Calculated properties

r2SCAN shifted to the HSE06 gap gives RuO2F (Pnna, No. 52) a long-wavelength index of refraction of 2.60, an optical dielectric constant of 6.74, a n at 589 nm of 3.18, a static electronic birefringence of 1.178, a birefringence Δn at 589 nm of 2.039 and a direct absorption onset at α = 1 μm⁻¹ of 2.48 eV.
r2SCAN+rVV10 shifted to the HSE06 gap predicts that RbLiPbCl4 (P21/m, No. 11) has a long-wavelength index of refraction of 1.83, an optical dielectric constant of 3.36, a n at 589 nm of 1.88, a static electronic birefringence of 0.066, a birefringence Δn at 589 nm of 0.070 and a V-number of 27.